With r2SCAN, we obtain for rhombohedral LaLuAsBi (space group R3m) a volume of the unit cell (hexagonal axes, Z = 3) of 354.4 Å³.
Calculations on trigonal ordered Ge0.5Sn0.5TaC (space group P3m1) with PBE yield a volume of the unit cell (6 atoms) of 104.9 Å³ and a volume per atom of 17.49 Å³.
Calculations on HgAlTeBr (space group P3m1) with PBEsol yield a volume of the unit cell of 133.3 Å³, a number of atoms in the cell of 4 and a volume per atom of 33.33 Å³.
With r2SCAN, we obtain for La2Ni4GaSb3 (space group P-4m2) a volume of the unit cell (Z = 1) of 193.6 Å³ and a volume per atom of 19.36 Å³.
Calculations on cubic thorium dodecaboride (space group Fm-3m) with LDA yield a volume of the unit cell (52 atoms) of 423.3 Å³ and a volume per atom of 8.141 Å³.
With AM05, we obtain for orthorhombic ordered Sn0.5Ge0.5C (space group Cmmm) a volume of the unit cell (16 atoms) of 237.5 Å³ and a volume per atom of 14.84 Å³.
Calculations on Ti2WN3 (space group I4/mmm) with PBEsol yield a volume of the unit cell of 114.3 Å³ and a number of atoms in the cell of 12.
With PET-OMat-S (machine-learned potential), we obtain for cubic ferrous orthotitanate (space group Fd-3m) a volume of the unit cell of 643.0 Å³, a number of formula units Z of 8 and a volume per atom of 11.48 Å³.